Simulation summary

With PBEsol+DMFT, we obtain for AlB2-type VB2 (P6/mmm) (+3% uniaxial strain along [0001]) a Sommerfeld coefficient γ of 4.098 mJ/(mol K²). In the lab, unstrained VB2 (P6/mmm) shows a Sommerfeld coefficient of 4.74 mJ/(mol K²). With r2SCAN, we obtain for Cu5Al6 (Immm) a ΔE_hull of 49 meV atom⁻¹, a crystal binding energy relative to isolated atoms of 3.91 eV per atom, a DOS(EF) of 0.23 per eV per atom, a γ_band of 5.8 mJ/(mol K²) and a theoretical density of 5.31 g cm⁻³. Calculations on Zr4TiV3As4 (C2/m) with PBEsol+DMFT yield a Sommerfeld coefficient γ of 13.91 mJ/(mol K²). Calculations on CrMnFeGe (F-43m) with r2SCAN yield a ΔE_hull of 70 meV atom⁻¹, a crystal binding energy relative to isolated atoms of 3.86 eV per atom, a DOS(EF) of 0.62 per eV per atom, a γ_band of 5.84 mJ/(mol K²) and a theoretical density of 7.74 g cm⁻³. Calculations on BaPdAg2Ga4 (R-3m) with PBEsol+DMFT yield a Sommerfeld coefficient γ of 8.888 mJ/(mol K²). Calculations on ZrP2O6F2 (P-3m1) with r²SCAN+rVV10 yield a constant-volume heat capacity at 50 K of 36 J/(mol K), a constant-volume heat capacity at 100 K of 84 J/(mol K), a constant-volume heat capacity at 200 K of 144 J/(mol K), a constant-volume heat capacity at 298 K of 182 J/(mol K), a constant-volume heat capacity at 600 K of 236 J/(mol K) and a constant-volume heat capacity at 1000 K of 258 J/(mol K). With r2SCAN, we obtain for Mg2IrAl (P6_3/mmc) a ΔE_hull of 0.0 meV atom⁻¹, a crystal binding energy relative to isolated atoms of 4.10 eV per atom, a DOS(EF) of 0.58 per eV per atom, a γ_band of 5.48 mJ/(mol K²), a theoretical density of 6.39 g cm⁻³ and a formation energy with SOC of -0.557 eV per atom. Calculations on SmCoSi (P4/nmm) with r2SCAN yield a ΔE_hull of 0.0 meV atom⁻¹, a DOS(EF) of 0.35 per eV per atom, a γ_band of 2.49 mJ/(mol K²), a theoretical density of 7.15 g cm⁻³ and a total magnetization excluding 4f moments of 0.00 μB per formula unit.